DFT results

Mg2O3Sc in #71 / isotropic Eliashberg theory in PBEsol / isotropic Eliashberg Tc 0.0 K
ScAl3N4(010) [Cm] [wurtzite (11-20)] on a LaInO3(110) [Pnma] substrate / r2SCAN+rVV10 with HSE06 band edges / VBO (film relative to the substrate) 1.06 eV / CBO (film relative to the substrate) 1.75 eV